Simulation summary

* HfPd (P4/nmm, No. 129), (110)-plane biaxial strain: +3%: r²SCAN ε_⊥ (normal to the (110) plane) -2.041 %